DFT results

With r2SCAN, we obtain for lithia (Li2O) (Pn-3m) a cell volume of 71.29 Å³, a number of formula units Z of 2 and a volume per atom of 11.88 Å³.
Calculations on Ni9Al3C (P4/mmm) with PBE yield a cell volume (Z = 1) of 144.8 Å³ and a volume per atom of 11.14 Å³.
With PBE, we obtain for CrMoO6 (P4/mmm) a unit cell volume (Z = 1) of 104.7 Å³.
Calculations on BaYCuSe3 (Cmcm) with r²SCAN+rVV10 yield a volume of the unit cell of 611.0 Å³ and a number of atoms in the cell of 24.